Computed values

r2SCAN meta-GGA predicts that tetragonal TiSrO$_3$ has a unit cell volume of 239.6 Å³ and a number of formula units Z of 4.